DFT results

When amorphous Zn50Ga23Sn15W12 oxide is calculated with r2SCAN+rVV10 (remark: a learned potential made the glass), the mean Born charge (Ga) is 3.00 e, the mean Born charge (O) is -2.02 e, the mean Born charge (Sn) is 4.05 e, the mean Born charge (W) is 5.28 e and the mean Born charge (Zn) is 2.22 e.

When a-Si0.5K0.29Na0.21O1.25 is calculated with r2SCAN+rVV10 (remark: a learned potential made the glass), the mean Born charge (K) is 1.15 e, the mean Born charge (Na) is 1.03 e, the mean Born charge (O) is -1.60 e and the mean Born charge (Si) is 2.90 e.

We ran r2SCAN+rVV10 on amorphous 25.8B2O3-50.3SiO2-23.9TiO2 (mol%) (remark: a learned potential made the glass) and found that its mean Born charge (B) is 2.39 e, its mean Born charge (O) is -1.73 e, its mean Born charge (Si) is 3.48 e and its mean Born charge (Ti) is 3.92 e.

We ran r2SCAN+rVV10 on a-Pb0.38Nb0.32Bi0.3O1.63 (remark: a learned potential made the glass) and found that its mean Born charge (Bi) is 4.01 e, its mean Born charge (Nb) is 5.49 e, its mean Born charge (O) is -2.54 e and its mean Born charge (Pb) is 3.09 e.

When a-Si–N–H (31 at.% Si, 43 at.% N and 26 at.% H, mass density 2.112 g cm⁻³) is calculated with r2SCAN+rVV10 (remark: a learned potential made the glass), the mean Born charge (H) is 0.09 e, the mean Born charge (N) is -2.11 e and the mean Born charge (Si) is 2.82 e.

We ran r2SCAN+rVV10 on a-Ta0.67Hf0.33O2.335 (remark: a learned potential made the glass) and found that its mean Born charge (Hf) is 5.19 e, its mean Born charge (O) is -2.47 e and its mean Born charge (Ta) is 6.03 e.

We ran r2SCAN+rVV10 on a-Hf0.6La0.3Si0.1O1.85 (remark: a learned potential made the glass) and found that its mean Born charge (Hf) is 4.85 e, its mean Born charge (La) is 4.21 e, its mean Born charge (O) is -2.43 e and its mean Born charge (Si) is 3.36 e.

When a-AlSiBOxNy (Al:Si:B = 65:19:16, O:N = 62:38) is calculated with r2SCAN+rVV10 (remark: a learned potential made the glass), the mean Born charge (Al) is 2.75 e, the mean Born charge (B) is 2.06 e, the mean Born charge (N) is -2.22 e, the mean Born charge (O) is -1.92 e and the mean Born charge (Si) is 3.16 e.

When a-SiOxNy (O:N = 71:29) is calculated with r2SCAN+rVV10 (remark: a learned potential made the glass; the cells have voids), the mean Born charge (N) is -2.01 e, the mean Born charge (O) is -1.74 e and the mean Born charge (Si) is 3.18 e.

We ran r2SCAN+rVV10 on a-In0.53Sn0.34Ga0.13O1.67 (remark: a learned potential made the glass) and found that its mean Born charge (Ga) is 2.98 e, its mean Born charge (In) is 3.31 e, its mean Born charge (O) is -2.10 e and its mean Born charge (Sn) is 4.03 e.

When amorphous Hf56La27Si17 oxynitride with 34% N is calculated with r2SCAN+rVV10 (remark: a learned potential made the glass), the mean Born charge (Hf) is 4.67 e, the mean Born charge (La) is 4.24 e, the mean Born charge (N) is -3.03 e, the mean Born charge (O) is -2.55 e and the mean Born charge (Si) is 3.34 e.

When amorphous Ge20Se48Te32 is calculated with r2SCAN+rVV10 (remark: a learned potential made the glass), the mean Born charge (Ge) is 2.51 e, the mean Born charge (Se) is -1.25 e and the mean Born charge (Te) is 0.31 e.

When a-HfYZrOxNy (Hf:Y:Zr = 50:33:17, O:N = 78:22) is calculated with r2SCAN+rVV10 (remark: a learned potential made the glass), the mean Born charge (Hf) is 4.75 e, the mean Born charge (N) is -3.18 e, the mean Born charge (O) is -2.60 e, the mean Born charge (Y) is 3.92 e and the mean Born charge (Zr) is 4.91 e.

When amorphous Ge31As19Se50 is calculated with r2SCAN+rVV10 (remark: a learned potential made the glass), the mean Born charge (As) is 0.45 e, the mean Born charge (Ge) is 2.19 e and the mean Born charge (Se) is -1.54 e.

When a-AlMgOxNy (Al:Mg = 80:20, O:N = 91:9) is calculated with r2SCAN+rVV10 (remark: a learned potential made the glass), the mean Born charge (Al) is 2.65 e, the mean Born charge (Mg) is 2.01 e, the mean Born charge (N) is -2.11 e and the mean Born charge (O) is -1.86 e.

When a-SiBaYOxNy (Si:Ba:Y = 73:21:6, O:N = 40:60) is calculated with r2SCAN+rVV10 (remark: a learned potential made the glass), the mean Born charge (Ba) is 2.71 e, the mean Born charge (N) is -2.36 e, the mean Born charge (O) is -2.02 e, the mean Born charge (Si) is 3.06 e and the mean Born charge (Y) is 3.53 e.

We ran r2SCAN+rVV10 on a-As37Se23Te40 (remark: a learned potential made the glass) and found that its mean Born charge (As) is 1.26 e, its mean Born charge (Se) is -1.45 e and its mean Born charge (Te) is -0.35 e.

When amorphous Al73Si22Ba5 oxide is calculated with r2SCAN+rVV10 (remark: a learned potential made the glass), the mean Born charge (Al) is 2.72 e, the mean Born charge (Ba) is 2.65 e, the mean Born charge (O) is -1.77 e and the mean Born charge (Si) is 3.12 e.

When a-Zr0.36Ti0.27Hf0.22Y0.15O1.925 is calculated with r2SCAN+rVV10 (remark: a learned potential made the glass), the mean Born charge (Hf) is 5.12 e, the mean Born charge (O) is -2.55 e, the mean Born charge (Ti) is 4.85 e, the mean Born charge (Y) is 3.96 e and the mean Born charge (Zr) is 5.18 e.

We ran r2SCAN+rVV10 on amorphous Si62B21Zr17 oxide (remark: a learned potential made the glass) and found that its mean Born charge (B) is 2.29 e, its mean Born charge (O) is -1.74 e, its mean Born charge (Si) is 3.36 e and its mean Born charge (Zr) is 4.31 e.

We ran r2SCAN+rVV10 on amorphous Si44Al33Ca23 oxynitride with 50% N (remark: a learned potential made the glass) and found that its mean Born charge (Al) is 2.64 e, its mean Born charge (Ca) is 2.41 e, its mean Born charge (N) is -2.31 e, its mean Born charge (O) is -2.00 e and its mean Born charge (Si) is 3.06 e.

We ran r2SCAN+rVV10 on a-Al0.47Si0.33Hf0.2O1.765 (remark: a learned potential made the glass) and found that its mean Born charge (Al) is 2.85 e, its mean Born charge (Hf) is 4.40 e, its mean Born charge (O) is -1.87 e and its mean Born charge (Si) is 3.32 e.

We ran r2SCAN+rVV10 on an amorphous solid of 30.0% Si, 70.0% Te by atoms (remark: a learned potential made the glass) and found that its mean Born charge (Si) is 1.67 e and its mean Born charge (Te) is -0.72 e.

When a-Hf0.77Al0.23O1.885 is calculated with r2SCAN+rVV10 (remark: a learned potential made the glass), the mean Born charge (Al) is 3.03 e, the mean Born charge (Hf) is 4.86 e and the mean Born charge (O) is -2.35 e.

When amorphous In59Hf24Si17 oxide is calculated with r2SCAN+rVV10 (remark: a learned potential made the glass), the mean Born charge (Hf) is 4.83 e, the mean Born charge (In) is 3.28 e, the mean Born charge (O) is -2.15 e and the mean Born charge (Si) is 3.34 e.